With r2SCAN+rVV10, we obtain for PbCO3 [Pmmn] (at 8 GPa) a distance from carbon to the furthest atom in its first coordination sphere of 1.299 Å and a volume change of -8.629 %.